Compound, Symmetry, Theory, Result, experiment
trigonal LaMgNi2P2, No. 164, DFT (r2SCAN), modulus of rigidity (G) 54.9 GPa; elastic modulus 142 GPa; Poisson's ratio (μ) 0.29; density ρ 5.93 g cm⁻³; bulk modulus (K) 105 GPa; elastic anisotropy index Aᵁ 2.1, -
monoclinic AgMg2InS4, No. 8, DFT (r2SCAN), modulus of rigidity (G) 17.2 GPa; elastic modulus 46.9 GPa; Poisson's ratio (μ) 0.36; density ρ 3.52 g cm⁻³; bulk modulus (K) 55.2 GPa; elastic anisotropy index Aᵁ 0.08, -
rhombohedral K12Hg2AsTe5, No. 166, r2SCAN+rVV10, modulus of rigidity (G) 6 GPa; elastic modulus 17 GPa, -
orthorhombic Pd4Ge, No. 65, DFT (r2SCAN), modulus of rigidity (G) 50.7 GPa; elastic modulus 138 GPa; Poisson's ratio (μ) 0.36; density ρ 10.5 g cm⁻³; bulk modulus (K) 163 GPa; elastic anisotropy index Aᵁ 0.33, -
cubic AgAlCr4S8, No. 216, DFT (r2SCAN), modulus of rigidity (G) 37.7 GPa; elastic modulus 99.5 GPa; Poisson's ratio (μ) 0.32; density ρ 3.88 g cm⁻³; bulk modulus (K) 92.2 GPa; elastic anisotropy index Aᵁ 0.13, -
monoclinic Hf3O3N2, No. 8, DFT (r2SCAN), modulus of rigidity (G) 81.0 GPa; elastic modulus 213 GPa; Poisson's ratio (μ) 0.32; density ρ 9.08 g cm⁻³; bulk modulus (K) 194 GPa; elastic anisotropy index Aᵁ 0.78, -
tetragonal Mg2NbN3, No. 87, DFT (r2SCAN), modulus of rigidity (G) 41 GPa; elastic modulus 108 GPa, -
orthorhombic zirconium boride, No. 65, DFT (r2SCAN), modulus of rigidity (G) 222 GPa; elastic modulus 512 GPa, "ZrB2 (P6/mmm): shear modulus = 221.2 GPa, Young's modulus = 503 GPa (297 K)"
trigonal ordered Ta0.5Nb1.5InC, No. 156, DFT (r2SCAN), modulus of rigidity (G) 106 GPa; elastic modulus 264 GPa; Poisson's ratio (μ) 0.25; density ρ 9.40 g cm⁻³; bulk modulus (K) 173 GPa; elastic anisotropy index Aᵁ 0.09, -
YAg4Al, F-43m, DFT (r2SCAN), modulus of rigidity (G) 38.9 GPa; elastic modulus 103 GPa; Poisson's ratio (μ) 0.32; density ρ 7.81 g cm⁻³; bulk modulus (K) 96.3 GPa; elastic anisotropy index Aᵁ 0.28, -
orthorhombic BaAgSn, No. 44, DFT (r2SCAN), modulus of rigidity (G) 23.9 GPa; elastic modulus 59.9 GPa; Poisson's ratio (μ) 0.25; density ρ 6.68 g cm⁻³; bulk modulus (K) 40.1 GPa; elastic anisotropy index Aᵁ 0.29, -
orthorhombic ScSbTe, No. 62, r2SCAN+rVV10, modulus of rigidity (G) 40.3 GPa; elastic modulus 101 GPa; Poisson's ratio (μ) 0.26; density ρ 6.47 g cm⁻³; bulk modulus (K) 68.7 GPa; elastic anisotropy index Aᵁ 0.30, -
trigonal CsHf12N15, No. 162, DFT (r2SCAN), modulus of rigidity (G) 38 GPa; elastic modulus 100 GPa, -
orthorhombic CuSe3Br, No. 53, r2SCAN+rVV10, modulus of rigidity (G) 14 GPa; elastic modulus 35 GPa, -
hexagonal Na6MgO4, No. 186, DFT (r2SCAN), modulus of rigidity (G) 32 GPa; elastic modulus 80 GPa, -
rhombohedral Ti4CN3, No. 166, DFT (r2SCAN), modulus of rigidity (G) 206 GPa; elastic modulus 499 GPa, -